{"compound": "C3 Ti1 V2", "space_group": "C2/m", "method": "r²SCAN", "logarithmic moment ω_log of the Eliashberg spectral function at the r2SCAN level [meV]": 32.8, "λL (clean limit, r2SCAN) [nm]": 57, "ξ0 (clean limit, r2SCAN) [nm]": 34, "r2SCAN superconducting gap anisotropy on the Fermi surface [%]": 55, "twice the first moment of the Eliashberg function α²F(ω) in r2SCAN [meV²]": 1362, "superconducting thermodynamic critical field Bc at T = 0 K [mT]": 130}